Computed values

DFT-r2SCAN run on HfNb2Fe9 [R-3m, #166] finished: magnetization = 1.33 T, degree of spin polarisation at the Fermi energy = 14 %
rMS-RPBEl run on Ge3SSe2Te3 [P3m1, #156] (remark: doubtful: it includes the strain energy of another functional's geometry) finished: ΔEf = 0.04 eV/atom
DFT-HSE06 run on Sc3CrO6 [R-3, #148] finished: calculated lowest direct bandgap = 4.79 eV
DFT-r2SCAN run on scheelite SrWO4 [I41/a, #88], at 600 K finished: median mean free path of heat carriers = 8.7 nm, median vg of heat-carrying phonons = 2.2 km/s, median lifetime of the phonons responsible for heat conduction = 3.6 ps